Nb8 Sc1 (I4/mmm)
functional: DFT-r2SCAN
cell volume V (Z = 2): 334.7 Å³

Al2 Ga1 N4 Y1 (Cm)
functional: PET-OMAD-S (machine-learned potential)
volume of the conventional unit cell (16 atoms): 199.0 Å³

Ag1 Ba1 Na1 Se4 Sn1 (C2)
functional: r2SCAN+D3(BJ)
volume of the conventional unit cell (Z = 2): 456.2 Å³
volume per atom: 28.51 Å³

B1 C3 Ca2 N3 (R3m)
functional: DFT-r2SCAN
unit-cell volume (hexagonal axes, Z = 3): 448.7 Å³
volume per atom: 16.62 Å³